Compound  Symmetry  Method  Result
PbBiPO6  P312  LDA  conventional cell volume 121.1 Å³; number of atoms in the cell 9; volume per atom 13.46 Å³
Pb2SeTe  P3m1  MACE-MPA-0 (machine-learned potential)  cell volume 165.8 Å³; number of formula units Z 1
Sc4SbS4  C2/m  r²SCAN  unit cell volume (18 atoms) 391.1 Å³; volume per atom 21.73 Å³
Fe2CoPtNi2  P4mm  LDA  unit cell volume (Z = 1) 67.36 Å³
Rb3Nb2AsSe11  Cc  B3LYP  volume of the unit cell 2335 Å³; number of atoms in the cell 68; volume per atom 34.34 Å³
Ba2Si3Ge  C2  PBEsol  unit cell volume 305.7 Å³; number of formula units Z 2
Ba2AlAsO6  Fm-3m  MACE-MPA-0 (machine-learned potential)  cell volume (Z = 4) 492.4 Å³
ScCu4ZnAl2  P4/mmm  SG4  unit cell volume 109.9 Å³; number of formula units Z 1
BaSrHgGe  P4/nmm  PBEsol  unit cell volume (8 atoms) 245.5 Å³
W2S3Se  Cm  PET-MAD-S 1.6+D3(BJ) (machine-learned potential)  unit cell volume 222.0 Å³; number of formula units Z 2; volume per atom 18.50 Å³
Al2PSb  Pmc21  PET-OMAD-S (machine-learned potential)  volume of the unit cell 195.0 Å³; number of formula units Z 2
TaV3Pt4  I4/mmm  PBEsol  unit-cell volume (16 atoms) 229.4 Å³; volume per atom 14.34 Å³